With r²SCAN0, we obtain for C₅H₆N₂O₅ [P1̄, #2] a calculated band gap of 4.65 eV.